rhombohedral Ti3MoC4 (#166) was studied in r2SCAN meta-GGA (remark: metallic, and in good metals electrons carry most of the heat), where its electronic contribution to the thermal conductivity (WF law, PBEsol, 300 K) equals 20 W/m-K, its bulk modulus divided by modulus of rigidity equals 1.37, its speed of longitudinal sound waves equals 9.80 km/s, its shear wave velocity equals 5.96 km/s, its Debye sound velocity vD equals 6.58 km/s, its Debye temp. equals 905 K and its glass limit of κ_lat equals 2.6 W/m-K.

Within r2SCAN meta-GGA, hexagonal Nb3AsTe3 (#176) (remark: metallic, and in good metals electrons carry most of the heat) is found to have an electronic thermal conductivity from the Wiedemann–Franz law at room temperature of 5.3 W/m-K, a bulk modulus divided by modulus of rigidity of 1.51, a speed of longitudinal sound waves of 4.35 km/s, a shear wave velocity of 2.58 km/s, a Debye sound velocity vD of 2.86 km/s, a Debye temp. of 293 K and a glass limit of κ_lat of 0.63 W/m-K.

MoNi4 (I4/m) was studied in r2SCAN meta-GGA (remark: metallic, and in good metals electrons carry most of the heat), where its electronic thermal conductivity from the Wiedemann–Franz law at room temperature equals 22 W/m-K, its bulk modulus divided by modulus of rigidity equals 2.56, its speed of longitudinal sound waves equals 6.25 km/s, its shear wave velocity equals 3.17 km/s, its Debye sound velocity vD equals 3.55 km/s, its Debye temp. equals 471 K and its glass limit of κ_lat equals 1.4 W/m-K.

Within r2SCAN meta-GGA, rhombohedral V2Pd2C (#166) (remark: metallic, and in good metals electrons carry most of the heat) is found to have an electronic thermal conductivity from the Wiedemann–Franz law at room temperature of 27 W/m-K, a bulk modulus divided by modulus of rigidity of 2.55, a speed of longitudinal sound waves of 5.94 km/s, a shear wave velocity of 3.01 km/s, a Debye sound velocity vD of 3.38 km/s, a Debye temp. of 435 K and a glass limit of κ_lat of 1.2 W/m-K.

LuAgSn (P-62m) was studied in r2SCAN meta-GGA (remark: metallic, and in good metals electrons carry most of the heat), where its electronic thermal conductivity from the Wiedemann–Franz law at room temperature equals 16 W/m-K, its bulk modulus divided by modulus of rigidity equals 1.91, its speed of longitudinal sound waves equals 3.79 km/s, its shear wave velocity equals 2.11 km/s, its Debye sound velocity vD equals 2.35 km/s, its Debye temp. equals 248 K and its glass limit of κ_lat equals 0.56 W/m-K.

Within r2SCAN meta-GGA, monoclinic ordered Hf0.5Zr2.5N2 (#12) (remark: metallic, and in good metals electrons carry most of the heat) is found to have an electronic thermal conductivity from the Wiedemann–Franz law at room temperature of 14 W/m-K, a bulk modulus divided by modulus of rigidity of 2.01, a speed of longitudinal sound waves of 6.35 km/s, a shear wave velocity of 3.47 km/s, a Debye sound velocity vD of 3.87 km/s, a Debye temp. of 473 K and a glass limit of κ_lat of 1.2 W/m-K.

Within r2SCAN meta-GGA, tetragonal CaMgZn2Al (#119) (remark: metallic, and in good metals electrons carry most of the heat) is found to have an electronic thermal conductivity from the Wiedemann–Franz law at room temperature of 70 W/m-K, a bulk modulus divided by modulus of rigidity of 2.08, a speed of longitudinal sound waves of 5.00 km/s, a shear wave velocity of 2.70 km/s, a Debye sound velocity vD of 3.02 km/s, a Debye temp. of 328 K and a glass limit of κ_lat of 0.77 W/m-K.

Within r2SCAN meta-GGA, cubic Cu7Al (#225) (remark: metallic, and in good metals electrons carry most of the heat) is found to have an electronic thermal conductivity from the Wiedemann–Franz law at room temperature of 210 W/m-K, a bulk modulus divided by modulus of rigidity of 2.79, a speed of longitudinal sound waves of 5.27 km/s, a shear wave velocity of 2.59 km/s, a Debye sound velocity vD of 2.91 km/s, a Debye temp. of 381 K and a glass limit of κ_lat of 1.1 W/m-K.

Within r2SCAN meta-GGA, tetragonal ordered SrMg0.5Zn0.5 (#123) (remark: metallic, and in good metals electrons carry most of the heat) is found to have an electronic thermal conductivity from the Wiedemann–Franz law at room temperature of 25 W/m-K, a bulk modulus divided by modulus of rigidity of 1.54, a speed of longitudinal sound waves of 3.57 km/s, a shear wave velocity of 2.11 km/s, a Debye sound velocity vD of 2.34 km/s, a Debye temp. of 217 K and a glass limit of κ_lat of 0.42 W/m-K.

Within r2SCAN meta-GGA, hexagonal Sc3Zn4Si2 (#189) (remark: metallic, and in good metals electrons carry most of the heat) is found to have an electronic thermal conductivity from the Wiedemann–Franz law at room temperature of 20 W/m-K, a bulk modulus divided by modulus of rigidity of 1.31, a speed of longitudinal sound waves of 6.37 km/s, a shear wave velocity of 3.91 km/s, a Debye sound velocity vD of 4.32 km/s, a Debye temp. of 506 K and a glass limit of κ_lat of 1.2 W/m-K.

Within r2SCAN meta-GGA, rhombohedral Ta2W4Mo (#166) (remark: metallic, and in good metals electrons carry most of the heat) is found to have an electronic thermal conductivity from the Wiedemann–Franz law at room temperature of 140 W/m-K, a bulk modulus divided by modulus of rigidity of 2.26, a speed of longitudinal sound waves of 5.07 km/s, a shear wave velocity of 2.68 km/s, a Debye sound velocity vD of 2.99 km/s, a Debye temp. of 351 K and a glass limit of κ_lat of 0.90 W/m-K.

C15 GdPt2 was studied in r2SCAN meta-GGA (remark: metallic, and in good metals electrons carry most of the heat), where its electronic contribution to the thermal conductivity (WF law, PBEsol, 300 K) equals 19 W/m-K, its bulk modulus divided by modulus of rigidity equals 2.25, its speed of longitudinal sound waves equals 4.16 km/s, its shear wave velocity equals 2.20 km/s, its Debye sound velocity vD equals 2.46 km/s, its Debye temp. equals 275 K and its glass limit of κ_lat equals 0.67 W/m-K.